Formula	Space group	Method	Result
C8H14F3PS	P-1, triclinic	HSE06	calculated E_gap 5.24 eV
SmHP4O12	P-1, triclinic	r2SCAN shifted to the HSE06 gap	refractive index in the long-wavelength limit 1.59; clamped-ion dielectric permittivity ε(∞) 2.52; refractive index at 589 nm 1.60; optical anisotropy Δn in the long-wavelength limit 0.037; Δn(589 nm) 0.038; V-number 79
CsRuS2	C2/m, monoclinic	r2SCAN+rVV10	separation of the two highest valence bands in the VBM spin channel 0.09 eV
C12H16NiO2S8	P-1	r2SCAN+rVV10	O 2p PDOS per atom integrated over occupied states 4.4; O 2p-band center vs. VBM (occupied states) -3.92 eV; S 3p PDOS per atom integrated over occupied states 4.0; S 3p-band center vs. VBM (occupied states) -2.97 eV